According to revPBE+D3, cubic Gd2O3 in Ia-3 has a net magnetic moment of 0.00 μB per formula unit.

At the revTPSS level, cubic ZnPd7 in Fm-3m shows a magnetic moment per formula unit of 0.00 μB.

At the PBE level, tetragonal Ag2TaTi in P4/mmm (remark: another spin order may be lower) shows a magnetic moment per formula unit of 0.77 μB.

At the r2SCAN level, rhombohedral OsLa5S3Cl in R3m shows a magnetic moment of 0.00 μB per formula unit.